DFT results

With DD-RSH-CAM, we obtain for P on Si's site in Al4SiO8 (space group C2/m) a (+/0) thermodynamic transition level above the valence band edge of 6.41 eV, a (+/0) thermodynamic transition level below the conduction band edge of 2.49 eV, a (0/−) thermodynamic transition level above the valence band edge of 6.63 eV and a (0/−) thermodynamic transition level below the conduction band edge of 2.27 eV.
With r2SCAN, we obtain for Co₀.₆₅Cr₀.₂₃Hf₀.₁₂ glass (remark: a learned potential made the glass) a mass density of 9.401 g/cm^3 and an E_form of 0.130 eV/atom.
With r2SCAN, we obtain for orthorhombic LaAgZn₃ (space group #63) an average Bader charge of La of 1.53 e, an average Bader charge of Ag of -0.70 e and an average Bader charge of Zn of -0.28 e.
Calculations on tetragonal MgAg₂Sb (space group #139) with r2SCAN yield an ε″ (interband, 3 eV) of 16 and an ε″ (interband, 5 eV) of 4.9.